We ran DFT-r2SCAN on Ni3InSn2 [P6/mmm] (+1.5% biaxial strain in the (0001) plane) and found that its theoretical band gap is 0.00 eV.
We ran DFT-HSE06 on the (001) surface of BaS3 [P-421m] (ending in 2 S over S, from the bulk band edges) and found that its surface ionization energy is 6.51 eV.